Q: What does DFT (r2SCAN) give for VGa₂Al (I4̄m2)?
A: The V 3d PDOS per atom integrated over occupied states is 4.2, the EF-referenced center of mass of the occupied V 3d partial DOS is -1.68 eV, the Ga 4s PDOS per atom integrated over occupied states is 1.0, the EF-referenced center of mass of the occupied Ga 4s partial DOS is -6.89 eV, the Ga 4p PDOS per atom integrated over occupied states is 2.2 and the EF-referenced center of mass of the occupied Ga 4p partial DOS is -4.39 eV.

Task: estimate the DFT (r2SCAN) result for LaMg₂InSn (Cmcm).
Answer: In 5p PDOS per atom integrated over occupied states 2.5, EF-referenced center of mass of the occupied In 5p partial DOS -2.01 eV, Sn 5s PDOS per atom integrated over occupied states 1.5, EF-referenced center of mass of the occupied Sn 5s partial DOS -7.66 eV, Sn 5p PDOS per atom integrated over occupied states 3.4 and EF-referenced center of mass of the occupied Sn 5p partial DOS -2.79 eV

Task: estimate the DFT (r2SCAN) result for Yb₂Ni₁₂As₇ (P6̄).
Answer: Yb 5d PDOS per atom integrated over occupied states 2.3, Yb 4f PDOS per atom integrated over occupied states 13.7, EF-referenced center of mass of the occupied Yb 4f partial DOS -0.41 eV, Ni 3d PDOS per atom integrated over occupied states 8.9, EF-referenced center of mass of the occupied Ni 3d partial DOS -2.15 eV and As 4s PDOS per atom integrated over occupied states 1.5

Q: What does DFT (r2SCAN) give for DyRhZn (Pnma)?
A: The Dy 5d PDOS per atom integrated over occupied states is 2.2, the EF-referenced center of mass of the occupied Dy 5d partial DOS is -2.54 eV, the Rh 4d PDOS per atom integrated over occupied states is 8.6, the EF-referenced center of mass of the occupied Rh 4d partial DOS is -2.41 eV, the Zn 3d PDOS per atom integrated over occupied states is 9.9 and the EF-referenced center of mass of the occupied Zn 3d partial DOS is -7.28 eV.

Task: estimate the DFT (r2SCAN) result for Y₂Ru₂Ge₂C (C2/m).
Answer: Ge 4p PDOS per atom integrated over occupied states 2.9, EF-referenced center of mass of the occupied Ge 4p partial DOS -3.38 eV, C 2p PDOS per atom integrated over occupied states 3.0 and EF-referenced center of mass of the occupied C 2p partial DOS -4.61 eV

Task: estimate the DFT (r2SCAN) result for ZrRh4Zn2Si (P4/mmm).
Answer: Zr 4d PDOS per atom integrated over occupied states 3.0, EF-referenced center of mass of the occupied Zr 4d partial DOS -3.34 eV, Rh 4d PDOS per atom integrated over occupied states 8.5, EF-referenced center of mass of the occupied Rh 4d partial DOS -3.08 eV, Zn 3d PDOS per atom integrated over occupied states 10 and EF-referenced center of mass of the occupied Zn 3d partial DOS -7.60 eV

Task: estimate the r2SCAN+rVV10 result for C₁₄H₁₂N₂O₁₀Zn (P2₁/c).
Answer: N 2p PDOS per atom integrated over occupied states 3.6, mean energy of the filled nitrogen 2p states measured from the valence band edge -4.50 eV, H 1s PDOS per atom integrated over occupied states 0.5, mean energy of the filled hydrogen 1s states measured from the valence band edge -6.43 eV, Zn 3d PDOS per atom integrated over occupied states 10 and mean energy of the filled zinc 3d states measured from the valence band edge -3.79 eV

Task: estimate the DFT (r2SCAN) result for Mg₄PdPt₃ (R3̄m).
Answer: Pd 4d PDOS per atom integrated over occupied states 9.6, EF-referenced center of mass of the occupied Pd 4d partial DOS -3.24 eV, Pt 5d PDOS per atom integrated over occupied states 9.4 and EF-referenced center of mass of the occupied Pt 5d partial DOS -3.38 eV

Q: What does r2SCAN+rVV10 give for C₈H₁₈N₂O₉ (P2/c)?
A: The N 2p PDOS per atom integrated over occupied states is 3.9 and the mean energy of the filled nitrogen 2p states measured from the valence band edge is -6.49 eV.

Q: What does DFT (r2SCAN) give for Ba₂TbReO₆ (Fm3̄m)?
A: The Ba 5p PDOS per atom integrated over occupied states is 5.9, the EF-referenced center of mass of the occupied Ba 5p partial DOS is -13.28 eV, the Tb 5d PDOS per atom integrated over occupied states is 1.4, the EF-referenced center of mass of the occupied Tb 5d partial DOS is -4.75 eV, the Re 5d PDOS per atom integrated over occupied states is 4.3 and the EF-referenced center of mass of the occupied Re 5d partial DOS is -5.01 eV.

Q: What does DFT (r2SCAN) give for Mg₃Rh₃Bi (R3̄m)?
A: The Rh 4d PDOS per atom integrated over occupied states is 8.8, the EF-referenced center of mass of the occupied Rh 4d partial DOS is -2.57 eV, the Bi 6s PDOS per atom integrated over occupied states is 1.7, the EF-referenced center of mass of the occupied Bi 6s partial DOS is -12.37 eV, the Bi 6p PDOS per atom integrated over occupied states is 3.6 and the EF-referenced center of mass of the occupied Bi 6p partial DOS is -4.41 eV.

Task: estimate the r2SCAN+rVV10 result for PuS2Br2 (C2/m).
Answer: Pu 6d PDOS per atom integrated over occupied states 2.3, Pu 5f PDOS per atom integrated over occupied states 5.1, mean energy of the filled plutonium 5f states measured from the valence band edge -1.21 eV, S 3p PDOS per atom integrated over occupied states 4.1, mean energy of the filled sulfur 3p states measured from the valence band edge -2.73 eV and Br 4p PDOS per atom integrated over occupied states 5.2